Simulation summary

orthorhombic Ba₂F₂S₃V (Pnma) by r2SCAN meta-GGA => energy above the convex hull 0.0 meV/atom, cohesive energy of the solid 5.04 eV/atom, density 4.14 g/cm³
monoclinic Al₂BrISe₂ (Cm) by r²SCAN+rVV10 shifted to the HSE06 gap => refractive index extrapolated to infinite wavelength 2.09, clamped-ion dielectric permittivity ε(∞) 4.38, 589 nm refractive index 2.17, Δn (long-wavelength limit) 0.122, double refraction for 589 nm light 0.135, Abbe number 21
triclinic B₄Bi₂O₁₀Sr (P1̄), (010) facet, terminated by a half-occupied layer of O, with B beneath by r2SCAN meta-GGA => surface energy 0.55 J/m^2
hexagonal La₃AgIn₃Ge₂ (lanthanum silver indium germanide) (P6̄2m) by r2SCAN meta-GGA => minimum silver–indium bond distance d_min 2.93 angstrom, minimum indium–germanium bond distance d_min 2.96 angstrom, minimum lanthanum–silver bond distance d_min 3.15 angstrom
orthorhombic HfAu₂Zn₈ intermetallic (Immm) by r2SCAN meta-GGA => product of resistivity and electron mean free path along the least favourable axis 31.2 ×10⁻¹⁶ Ω m²
orthorhombic CNb₃Si (Cmcm) by r2SCAN meta-GGA => frequency-pressure slope of the highest phonon mode 3.9 cm-1/GPa, mode gamma of the highest-energy phonon 1.31, smallest Gruneisen parameter of phonon modes at 50 cm-1 and above 0.98, K 228 GPa
orthorhombic NiSnSb (nickel tin antimonide) (Pmn2₁) by r2SCAN meta-GGA => R(450 nm) 64 %, R(550 nm) 62 %, R(633 nm) 64 %, R(650 nm) 64 %
cubic CaTe₂ (calcium telluride) (Pa3̄), substitutional Br impurity at the Te site by r²SCAN+rVV10 with HSE06 band edges => no-phonon line energy for electron trapping by the defect in charge state 0 1.36 eV, relaxation energy for electron capture in charge state 0 0.38 eV, average phonon energy for electron capture in charge state 0 14 meV, S (Huang–Rhys, lower bound) for e⁻ capture at q = 0 26.5, configuration-coordinate crossing-point barrier for electron capture by the 0 charge state 0.63 eV, PL peak position for radiative electron capture by the 0 charge state 0.98 eV
orthorhombic KNi₄O₁₂P₃ (Pnnm) by HSE06 hybrid DFT => calculated E_g 4.51 eV
monoclinic HfO2 (P21/c), +3% shear strain between [010] and [001] by DFT (PBEsol) => strain energy per atom 3.294 meV/atom, τ_shear 3.101 GPa
tetragonal Ta₂Co₂Pd intermetallic (P4/mbm) by r2SCAN meta-GGA => plasma frequency ω_p 2.86 eV, root mean square (RMS) electron velocity on the Fermi surface 3.29 ×10⁵ m/s, bulk resistivity × electron mean free path 21.3 ×10⁻¹⁶ Ω m², minimum plasma frequency 2.28 eV, highest plasma frequency ω_p in any direction 3.76 eV, resistivity–mean free path product along the best axis 13.8 ×10⁻¹⁶ Ω m²
triclinic B₂H₂In₂K₂O₁₈P₄ (P1̄) by r2SCAN meta-GGA => electron mass 19° off the [11̄1] direction 0.51 m0, electron mass 24° off the [101̄] direction 0.63 m0, electron mass 17° off the [011] direction 0.76 m0
orthorhombic Fe₃Ta₂Se₈ (iron tantalum selenide) (Pbam) by r2SCAN meta-GGA => net spin moment 0.48 Bohr magnetons per atom
rhombohedral Br₂GeLa₂ (R3̄m) by DD-r²SCANH => calculated direct band gap 1.115 eV
SrIrInSn (R3m) by r2SCAN meta-GGA => unsigned quadrupole coupling constant (QCC) of In 182 MHz, highest ν_NQR(In) 30.3 MHz, principal component of the electric field gradient at the tin site 21.8 ×10²¹ V/m², asymmetry parameter of the electric field gradient at Sn 0.00
rhombohedral CSi₅ (R32) by HSE06 hybrid DFT => length of lattice vector a 6.165 angstrom, unit-cell edge length c 17.59 angstrom, density 2.623 g/cm³, average nearest-neighbor distance 2.028 angstrom, shortest C–neighbor distance in the first coordination shell 1.734 angstrom, longest center-to-vertex distance in the C coordination polyhedron 1.734 angstrom
Sr6MgZn2 (Immm) by r2SCAN meta-GGA => product of resistivity and electron mean free path along the least favourable axis 51.5 ×10⁻¹⁶ Ω m², transport spin polarisation 16 %
cubic silver arsenide (Ag₃As) (Pm3̄m) by r2SCAN meta-GGA => density of states at the Fermi level 0.30 per eV per atom
trigonal MgYAu₂Hg₂ intermetallic (P3̄m1) by PET-OMAD-S (machine-learned potential) => V/N 20.6 A^3/atom
Cd2HgMgS4 (Pmm2) by HSE06 hybrid DFT (remark: without LO-TO splitting) => highest Γ-point phonon frequency 339 cm-1
orthorhombic AsRuSb (Pmn2₁) by r2SCAN meta-GGA => RMS atomic displacement (As, a axis, 298 K) 0.066 angstrom, root mean square displacement (RMSD) of As along the crystallographic b axis at 298 K 0.060 angstrom, rms displacement of As along c at 298 K 0.062 angstrom
beta1-trinickel silicide, substitutional Cu impurity at the Ni site, 1 in 24 by PET-OMat-S (machine-learned potential) => energy of substitution 0.44 eV
LaNbO3(TeO3) (P-1), electrons by r²SCAN + SOC (remark: The electrons are so heavy that they may hop rather than move in bands, which the calculation assumes) => thermopower at 600 K for a doping level of 1e+18 cm⁻³ -766 μV K⁻¹, thermopower at 600 K for a doping level of 1e+19 cm⁻³ -568 μV K⁻¹, thermopower at 600 K for a doping level of 1e+20 cm⁻³ -370 μV K⁻¹, thermopower at 600 K for a doping level of 1e+21 cm⁻³ -170 μV K⁻¹
MgZr2Au (P4mm) by PET-MAD-S 1.6 (machine-learned potential) (remark: without LO-TO splitting) => highest Γ-point phonon frequency 229 cm-1
rhombohedral Ca₂Hf₇O₁₆ (calcium hafnium oxide) (R3̄), Ca vacancy by HSE06 hybrid DFT => (+/2+) thermodynamic transition level above the valence band edge 0.57 eV, (+/2+) thermodynamic transition level below the conduction band edge 5.41 eV
Mg3FeSi4O12 (Pm) by r²SCAN+U => bulk modulus B 260 GPa
cubic La₆CoRuIn₂ intermetallic (Fm3̄m) by r2SCAN meta-GGA => principal component of the electric field gradient at the lanthanum site 17.4 ×10²¹ V/m², asymmetry parameter of the electric field gradient at La 0.00, unsigned quadrupole coupling constant (QCC) of La 86.7 MHz, highest ν_NQR(La) 18.6 MHz, principal component of the electric field gradient at the cobalt site 0.00 ×10²¹ V/m², principal component of the electric field gradient at the ruthenium site 0.00 ×10²¹ V/m²
monoclinic calcium pyroborate (Ca₂B₂O₅) (P2₁/c) by r2SCAN meta-GGA => ΔH_f -3.06 eV/atom; vs observed: formation enthalpy = -2734.4 kJ/mol (298 K)
monoclinic Mg₆S₅Se (C2/m), conduction electrons by HSE06 + SOC => thermopower at 900 K for a doping level of 1e+18 cm⁻³ -593 μV K⁻¹, thermopower at 900 K for a doping level of 1e+19 cm⁻³ -396 μV K⁻¹, thermopower at 900 K for a doping level of 1e+20 cm⁻³ -207 μV K⁻¹, thermopower at 900 K for a doping level of 1e+21 cm⁻³ -69 μV K⁻¹
In2AsP (P-4m2) by r²SCAN+rVV10 => mean energy of the filled arsenic 4p states measured from the valence band edge -2.46 eV, n(P 3p) per atom summed over filled states 3.8, mean energy of the filled phosphorus 3p states measured from the valence band edge -2.72 eV
Ca3SiO (Pnma), Tm on Ca's site, site 4c at -0.0 0.25 0.04 by r²SCAN with HSE06 band edges (remark: further charges may be stable; 4f levels left out) => (0/+) thermodynamic transition level above the valence band edge 0.61 eV, (0/+) thermodynamic transition level below the conduction band edge 0.00 eV
tetragonal strontium trisulfide (SrS₃) (P4̄2₁m), hole carriers by r²SCAN + SOC => maximum PF/τ at 300 K 23 ×10¹⁰ W/(m K² s), maximum PF/τ at 600 K 52 ×10¹⁰ W/(m K² s), maximum PF/τ at 900 K 64 ×10¹⁰ W/(m K² s)